First-principles data

## TaMo3 (P4/nmm)
r²SCAN results
unit cell volume: 129.3 Å³
number of atoms in the cell: 8
volume per atom: 16.16 Å³